DFT results

r2SCAN predicts that rhombohedral F₁₅Hf₃In (R-3c, no. 167) has a vibrational free energy at 50 K of 54 meV/atom, a vibrational free energy at 100 K of 52 meV/atom, a vibrational free energy at 200 K of 42 meV/atom, a vibrational free energy at 298 K of 22 meV/atom, a vibrational free energy at 600 K of -76 meV/atom and a vibrational free energy at 1000 K of -262 meV/atom. r2SCAN gives AlMo4S8 (F-43m) a vibrational free energy at 50 K of 52 meV/atom, a vibrational free energy at 100 K of 50 meV/atom, a vibrational free energy at 200 K of 40 meV/atom, a vibrational free energy at 298 K of 22 meV/atom, a vibrational free energy at 600 K of -75 meV/atom and a vibrational free energy at 1000 K of -261 meV/atom. r²SCAN+rVV10 gives monoclinic lithium triflate (P2₁/c, no. 14) a vibrational free energy at 50 K of 96 meV/atom, a vibrational free energy at 100 K of 93 meV/atom, a vibrational free energy at 200 K of 82 meV/atom, a vibrational free energy at 298 K of 64 meV/atom, a vibrational free energy at 600 K of -20 meV/atom and a vibrational free energy at 1000 K of -182 meV/atom. r2SCAN predicts that NaTl2RhF6 (Fm-3m) has a vibrational free energy at 50 K of 39 meV/atom, a vibrational free energy at 100 K of 33 meV/atom, a vibrational free energy at 200 K of 13 meV/atom, a vibrational free energy at 298 K of -18 meV/atom, a vibrational free energy at 600 K of -153 meV/atom and a vibrational free energy at 1000 K of -390 meV/atom. r2SCAN gives rhombohedral CoNi₄ (R-3m, no. 166) a vibrational free energy at 50 K of 38 meV/atom, a vibrational free energy at 100 K of 37 meV/atom, a vibrational free energy at 200 K of 23 meV/atom, a vibrational free energy at 298 K of 0.0 meV/atom, a vibrational free energy at 600 K of -113 meV/atom and a vibrational free energy at 1000 K of -323 meV/atom. r²SCAN+U predicts that LaCu3Fe4O12 (Im-3) has a vibrational free energy at 50 K of 67 meV/atom, a vibrational free energy at 100 K of 66 meV/atom, a vibrational free energy at 200 K of 59 meV/atom, a vibrational free energy at 298 K of 44 meV/atom, a vibrational free energy at 600 K of -36 meV/atom and a vibrational free energy at 1000 K of -198 meV/atom. r2SCAN predicts that trigonal AgO₆TaTe (P-31c, no. 163) has a vibrational free energy at 50 K of 66 meV/atom, a vibrational free energy at 100 K of 63 meV/atom, a vibrational free energy at 200 K of 50 meV/atom, a vibrational free energy at 298 K of 30 meV/atom, a vibrational free energy at 600 K of -66 meV/atom and a vibrational free energy at 1000 K of -249 meV/atom. r2SCAN predicts that rhombohedral Ba₃NaO₆Pa (R-3c, no. 167) has a vibrational free energy at 50 K of 41 meV/atom, a vibrational free energy at 100 K of 38 meV/atom, a vibrational free energy at 200 K of 21 meV/atom, a vibrational free energy at 298 K of -6 meV/atom, a vibrational free energy at 600 K of -128 meV/atom and a vibrational free energy at 1000 K of -348 meV/atom. r²SCAN+rVV10 predicts that orthorhombic AuBaNSr (Cmcm, no. 63) has a vibrational free energy at 50 K of 25 meV/atom, a vibrational free energy at 100 K of 17 meV/atom, a vibrational free energy at 200 K of -10 meV/atom, a vibrational free energy at 298 K of -48 meV/atom, a vibrational free energy at 600 K of -209 meV/atom and a vibrational free energy at 1000 K of -482 meV/atom. r²SCAN+rVV10 gives EuCl3 (P21/m) a vibrational free energy at 50 K of 27 meV/atom, a vibrational free energy at 100 K of 23 meV/atom, a vibrational free energy at 200 K of 2 meV/atom, a vibrational free energy at 298 K of -30 meV/atom, a vibrational free energy at 600 K of -172 meV/atom and a vibrational free energy at 1000 K of -419 meV/atom. r2SCAN gives orthorhombic zinc tantalate a vibrational free energy at 50 K of 67 meV/atom, a vibrational free energy at 100 K of 65 meV/atom, a vibrational free energy at 200 K of 56 meV/atom, a vibrational free energy at 298 K of 39 meV/atom, a vibrational free energy at 600 K of -49 meV/atom and a vibrational free energy at 1000 K of -220 meV/atom. r²SCAN+rVV10 predicts that tetragonal CuIn₂MnTe₄ (I-42m, no. 121) has a vibrational free energy at 50 K of 18 meV/atom, a vibrational free energy at 100 K of 9 meV/atom, a vibrational free energy at 200 K of -22 meV/atom, a vibrational free energy at 298 K of -66 meV/atom, a vibrational free energy at 600 K of -242 meV/atom and a vibrational free energy at 1000 K of -536 meV/atom. r²SCAN+rVV10 predicts that alpha-mercury sulfide has a vibrational free energy at 50 K of 27 meV/atom, a vibrational free energy at 100 K of 19 meV/atom, a vibrational free energy at 200 K of -9 meV/atom, a vibrational free energy at 298 K of -48 meV/atom, a vibrational free energy at 600 K of -208 meV/atom and a vibrational free energy at 1000 K of -481 meV/atom. r²SCAN+rVV10 gives monoclinic C₂H₂N₈O₃Pb (C2/c, no. 15) a vibrational free energy at 50 K of 145 meV/atom, a vibrational free energy at 100 K of 143 meV/atom, a vibrational free energy at 200 K of 135 meV/atom, a vibrational free energy at 298 K of 122 meV/atom, a vibrational free energy at 600 K of 57 meV/atom and a vibrational free energy at 1000 K of -73 meV/atom. r²SCAN+rVV10 gives tetragonal ordered CuIn₀.₅Al₀.₅Te₂ (I-4, no. 82) a vibrational free energy at 50 K of 25 meV/atom, a vibrational free energy at 100 K of 18 meV/atom, a vibrational free energy at 200 K of -7 meV/atom, a vibrational free energy at 298 K of -43 meV/atom, a vibrational free energy at 600 K of -198 meV/atom and a vibrational free energy at 1000 K of -463 meV/atom. r2SCAN predicts that cubic F₃PdTl (Pm-3m, no. 221) has a vibrational free energy at 50 K of 31 meV/atom, a vibrational free energy at 100 K of 24 meV/atom, a vibrational free energy at 200 K of 0.0 meV/atom, a vibrational free energy at 298 K of -35 meV/atom, a vibrational free energy at 600 K of -184 meV/atom and a vibrational free energy at 1000 K of -440 meV/atom. r2SCAN gives γ-CuBr (F-43m) a vibrational free energy at 50 K of 18 meV/atom, a vibrational free energy at 100 K of 10 meV/atom, a vibrational free energy at 200 K of -20 meV/atom, a vibrational free energy at 298 K of -62 meV/atom, a vibrational free energy at 600 K of -235 meV/atom and a vibrational free energy at 1000 K of -524 meV/atom. r²SCAN+rVV10 gives MgHg2Te3 (Cc) a vibrational free energy at 50 K of 17 meV/atom, a vibrational free energy at 200 K of -26 meV/atom, a vibrational free energy at 298 K of -72 meV/atom, a vibrational free energy at 600 K of -255 meV/atom and a vibrational free energy at 1000 K of -558 meV/atom. r2SCAN predicts that tetragonal silver zinc tin sulfide (I-42m, no. 121) has a vibrational free energy at 50 K of 31 meV/atom, a vibrational free energy at 100 K of 26 meV/atom, a vibrational free energy at 200 K of 3 meV/atom, a vibrational free energy at 298 K of -30 meV/atom, a vibrational free energy at 600 K of -174 meV/atom and a vibrational free energy at 1000 K of -424 meV/atom. r²SCAN+rVV10 predicts that tetragonal C₆H₄MoN₆O₈Zn₂ (I-42m, no. 121) has a vibrational free energy at 50 K of 144 meV/atom, a vibrational free energy at 100 K of 142 meV/atom, a vibrational free energy at 200 K of 132 meV/atom, a vibrational free energy at 298 K of 118 meV/atom, a vibrational free energy at 600 K of 49 meV/atom and a vibrational free energy at 1000 K of -87 meV/atom. r2SCAN predicts that tetragonal pentamolybdenum trisilicide (I4/mcm, no. 140) has a vibrational free energy at 50 K of 46 meV/atom, a vibrational free energy at 100 K of 44 meV/atom, a vibrational free energy at 200 K of 32 meV/atom, a vibrational free energy at 298 K of 11 meV/atom, a vibrational free energy at 600 K of -94 meV/atom and a vibrational free energy at 1000 K of -291 meV/atom. r2SCAN gives orthorhombic La₃O₆Sc (Cmc2₁, no. 36) a vibrational free energy at 50 K of 53 meV/atom, a vibrational free energy at 100 K of 51 meV/atom, a vibrational free energy at 200 K of 39 meV/atom, a vibrational free energy at 298 K of 18 meV/atom, a vibrational free energy at 600 K of -83 meV/atom and a vibrational free energy at 1000 K of -275 meV/atom. r2SCAN predicts that monoclinic Cs₃PuO₄(OH)₂·3H₂O (C2/c, no. 15) has a vibrational free energy at 50 K of 148 meV/atom, a vibrational free energy at 100 K of 145 meV/atom, a vibrational free energy at 200 K of 132 meV/atom, a vibrational free energy at 298 K of 113 meV/atom, a vibrational free energy at 600 K of 24 meV/atom and a vibrational free energy at 1000 K of -140 meV/atom. r²SCAN+U gives tetragonal CoO₆SbZr (P4₂nm, no. 102) a vibrational free energy at 50 K of 69 meV/atom, a vibrational free energy at 100 K of 68 meV/atom, a vibrational free energy at 200 K of 60 meV/atom, a vibrational free energy at 298 K of 45 meV/atom, a vibrational free energy at 600 K of -36 meV/atom and a vibrational free energy at 1000 K of -198 meV/atom.